First-principles data

compound & symmetry & theory & result \\
\hline
Cs6Au2IBr3 & No. 5 & DFT (PBEsol) & unit-cell volume 1143 Å³; number of formula units Z 2; volume per atom 47.64 Å³ \\
InGaTe2 & P-6m2 & DFT-LDA & unit cell volume 249.0 Å³; number of atoms in the cell 8 \\
MoPt2-type WPt2 & - & DFT (r2SCAN) & unit cell volume 90.99 Å³; number of atoms in the cell 6 \\
PtCu5Ni & P1 & PET-OMat-S (machine-learned potential) & cell volume V 85.82 Å³; number of atoms in the cell 7; volume per atom 12.26 Å³ \\